With DFT-r2SCAN, we obtain for orthorhombic TiWNiSi3 (Amm2, #38) a calculated E_g of 0.00 eV.
Calculations on rhombohedral RbBrF6 (rubidium hexafluorobromate) (R-3m, #166) with RS-DDH yield a calculated E_g of 7.02 eV.